{"compound": "ordered Al0.75Ga0.25", "space_group": "Pm-3m", "method": "HISS", "remark": "doubtful", "DOS within ~0.2 eV of EF [states/eV per atom]": 0.322}
{"compound": "δ-AuSn", "space_group": "P6_3/mmc", "system": "+2% biaxial strain in (0001), no Poisson relaxation", "method": "AM05", "DOS within ~0.2 eV of EF [states/eV per atom]": 0.342, "avg. Fermi velocity vF [10⁵ m/s]": 11.49, "E_strain [meV/atom]": 10.77, "average in-plane stress (tensile positive) [GPa]": 3.468}
{"compound": "MnSeTe", "system": "atomically thin sheet, two monolayers in the same orientation, selenium above manganese", "method": "r2SCAN+rVV10", "DOS within ~0.2 eV of EF [states/eV per atom]": 0.378, "electron spin polarization in an energy window around EF [%]": 77.18, "largest on-site spin moment [μ_B]": 3.550, "adhesion energy between the two layers [J/m^2]": 0.354}
{"compound": "HfScSi", "space_group": "Ima2", "method": "DFT-r2SCAN", "DOS within ~0.2 eV of EF [states/eV per atom]": 1.014}
{"compound": "Ti2NbSi3", "space_group": "P-6m2", "system": "lattice fixed to that of Ti2NbAl3", "method": "DFT-PBEsol", "DOS within ~0.2 eV of EF [states/eV per atom]": 0.489, "direction-averaged Drude plasma frequency [eV]": 5.349, "ħω_p,ab [eV]": 6.255, "ħω_p,c [eV]": 2.756, "ρ0λ averaged over transport directions [10⁻¹⁶ Ω m²]": 11.69, "(ρλ)_ab [10⁻¹⁶ Ω m²]": 8.622}
{"compound": "Y2Ni2Sn", "space_group": "Immm", "method": "DFT-r2SCAN", "DOS within ~0.2 eV of EF [states/eV per atom]": 0.669, "direction-averaged Drude plasma frequency [eV]": 3.638, "ρ0λ averaged over transport directions [10⁻¹⁶ Ω m²]": 15.83}
{"compound": "MnAl6Si2", "space_group": "P-62m", "method": "WC", "DOS within ~0.2 eV of EF [states/eV per atom]": 0.334}
{"compound": "BiAlPAs", "space_group": "P-4m2", "method": "rMS-RPBEl", "DOS within ~0.2 eV of EF [states/eV per atom]": 0.166}
{"compound": "NbRu3", "space_group": "Pmm2", "system": "lattice fixed to that of MoRu3", "method": "DFT (LDA)", "DOS within ~0.2 eV of EF [states/eV per atom]": 1.103, "avg. Fermi velocity vF [10⁵ m/s]": 3.656}
{"compound": "FePt3Cu2", "space_group": "Cmmm", "system": "(010) surface, 5.8 Å film", "method": "DFT-r2SCAN", "DOS within ~0.2 eV of EF [states/eV per atom]": 0.531, "electron spin polarization in an energy window around EF [%]": -45.56, "largest on-site spin moment [μ_B]": 3.611}
{"compound": "Hf2TaTe6", "space_group": "C2/m", "method": "HSE06+D3(BJ)", "DOS within ~0.2 eV of EF [states/eV per atom]": 0.340}
{"compound": "tetragonal molybdenum dioxide", "method": "DFT (LDA)", "DOS within ~0.2 eV of EF [states/eV per atom]": 1.034, "electron spin polarization in an energy window around EF [%]": 30.24, "largest on-site spin moment [μ_B]": 0.803}
{"compound": "Zr2AuCu", "space_group": "P4/mmm", "method": "DFT-PBEsol", "remark": "doubtful", "DOS within ~0.2 eV of EF [states/eV per atom]": 1.141}
{"compound": "BaSrTaNbO6", "space_group": "F-43m", "method": "HISS+SOC", "DOS within ~0.2 eV of EF [states/eV per atom]": 0.237}
{"compound": "Cu7Sn3", "space_group": "C2/m", "system": "+1.5% [001] uniaxial strain", "method": "DFT-PBEsol", "DOS within ~0.2 eV of EF [states/eV per atom]": 0.306}
{"compound": "RuRh5Al6", "space_group": "Immm", "system": "(001)-oriented surface, 18.9 Å thick", "method": "DFT-PBEsol", "DOS within ~0.2 eV of EF [states/eV per atom]": 0.278}
{"compound": "HfTiSi", "space_group": "P4/nmm", "method": "AM05", "DOS within ~0.2 eV of EF [states/eV per atom]": 0.814}
{"compound": "NiCuTe", "space_group": "F-43m", "method": "DFT (LDA)", "DOS within ~0.2 eV of EF [states/eV per atom]": 0.477, "avg. Fermi velocity vF [10⁵ m/s]": 6.418, "direction-averaged Drude plasma frequency [eV]": 5.886, "ρ0λ averaged over transport directions [10⁻¹⁶ Ω m²]": 9.564}
{"compound": "GePb8C", "space_group": "R3m", "method": "DFT-PBEsol", "DOS within ~0.2 eV of EF [states/eV per atom]": 0.389}
{"compound": "Ti3Ir2PdGaAl2", "space_group": "Amm2", "method": "DFT-PBEsol", "DOS within ~0.2 eV of EF [states/eV per atom]": 0.418, "modulus of rigidity (Hill average) [GPa]": 83.75, "VRH Young's modulus [GPa]": 217.9, "VRH Poisson's ratio": 0.301, "aggregate compressional wave velocity VP [km s⁻¹]": 5.609, "transverse acoustic velocity vT in polycrystalline form [km s⁻¹]": 2.994}
{"compound": "Cu2Ti", "space_group": "Cmcm", "method": "AM05", "DOS within ~0.2 eV of EF [states/eV per atom]": 0.550}
{"compound": "TiPtNiCd", "space_group": "I-4m2", "method": "LAK", "DOS within ~0.2 eV of EF [states/eV per atom]": 0.446, "avg. Fermi velocity vF [10⁵ m/s]": 2.258}
{"compound": "VTe2 (vanadium ditelluride)", "space_group": "R3m", "method": "r2SCAN+D3(BJ)-ATM", "DOS within ~0.2 eV of EF [states/eV per atom]": 0.172, "avg. Fermi velocity vF [10⁵ m/s]": 1.688, "electron spin polarization in an energy window around EF [%]": 78.40, "largest on-site spin moment [μ_B]": 1.276}
{"compound": "MnCoGe", "space_group": "Pnma", "system": "(001) surface, 10.5 Å film", "method": "DFT-HSE06", "DOS within ~0.2 eV of EF [states/eV per atom]": 0.295, "electron spin polarization in an energy window around EF [%]": 21.20, "largest on-site spin moment [μ_B]": 3.922}
{"compound": "Ir3Ga2Al", "space_group": "P4/mmm", "system": "+1.5% biaxial strain in the (001) plane", "method": "SCAN", "remark": "doubtful: the average over energy may be far from the value at the Fermi level itself, and can even change the other way", "DOS within ~0.2 eV of EF [states/eV per atom]": 0.473}
{"compound": "Cu3SbTe4", "space_group": "I-42m", "system": "(001) biaxial strain, ε = +3%", "method": "MS-B86bl", "DOS within ~0.2 eV of EF [states/eV per atom]": 0.343}
{"compound": "MgGa", "space_group": "R-3m", "method": "LDA (VWN)", "DOS within ~0.2 eV of EF [states/eV per atom]": 0.364, "avg. Fermi velocity vF [10⁵ m/s]": 11.71, "direction-averaged Drude plasma frequency [eV]": 9.175, "ħω_p,ab [eV]": 9.492, "ħω_p,c [eV]": 8.504, "ρ0λ averaged over transport directions [10⁻¹⁶ Ω m²]": 7.658}
{"compound": "Sc3SnO", "space_group": "P4/mbm", "system": "(100)-oriented surface, 9.2 Å thick", "method": "DFT-r2SCAN", "DOS within ~0.2 eV of EF [states/eV per atom]": 1.089}
{"compound": "SrRhZn", "space_group": "P4/nmm", "method": "DFT (LDA)", "DOS within ~0.2 eV of EF [states/eV per atom]": 0.514}
{"compound": "Sc4SbS3", "space_group": "Pmm2", "method": "HISS", "remark": "doubtful: the k-mesh, or the interpolation on it, may be too coarse", "DOS within ~0.2 eV of EF [states/eV per atom]": 0.302}
{"compound": "Ta6PdSb", "space_group": "Pm-3", "method": "DFT-HSE06", "DOS within ~0.2 eV of EF [states/eV per atom]": 1.113}
{"compound": "Ga3NPSb", "space_group": "P3m1", "system": "at 4 GPa", "method": "TPSS", "DOS within ~0.2 eV of EF [states/eV per atom]": 0.186}